Calculated properties

formula & symmetry & functional & remark & result \\
\hline
divanadium nitride (V$_2$N) & #59 & r²SCAN+D3 & - & net moment per formula unit 0.00 μB \\
Zr2CoAl3 & R-3m & r²SCAN & - & magnetic moment 0.00 μB/formula unit \\
Ni4Ga3Ge & Im-3m & r²SCAN & - & magnetic moment per formula unit 0.00 μB \\
TiVSn$_2$S$_8$ & #12 & LDA & another spin order may be lower & magnetic moment 1.11 μB/formula unit \\